Calculated properties

Compound & Symmetry & Method & Electron effective mass at 4° from [10−1] [m_0] & Electron mass transverse to that direction [m_0] \\
\hline
LaAc5P6 & C2/m, no. 12 & r2SCAN+rVV10 & 0.19 & 0.18 \\